Calculated properties

At the r2SCAN+rVV10 level, trigonal HfSe₂(0001) deposited on rhombohedral CrCl₃(0001) shows a work of separation of 0.207 J/m², a shortest distance across of 3.49 Å and an interface dipole of 0.0311 eV.

At the r2SCAN+rVV10 level, Pnma MoGe2(001) on Fm-3m Rh(111) shows a work of separation of 4.26 J/m², a shortest distance across of 2.38 Å and a contact potential of -0.930 eV.

According to r2SCAN+rVV10, tetragonal Sn(110) deposited on orthorhombic SnS(100) (remark: this method failed a lab check: work of separation) has a work of separation of 0.44 J/m².

At the r2SCAN+rVV10 level, F-43m ZnS(110) on Fm-3m Na2O(110) shows a work of separation of 1.51 J/m², a shortest distance across of 1.98 Å and an interface dipole of 3.26 eV.